Simulation summary

According to r²SCAN, Sc$_{2}$AgS [Cmcm] has a conventional cell volume (Z = 4) of 309.1 Å³. According to r²SCAN, MgWO$_{4}$·H$_{2}$O [P2$_{1}$/c] has a conventional cell volume (36 atoms) of 416.5 Å³ and a volume per atom of 11.57 Å³.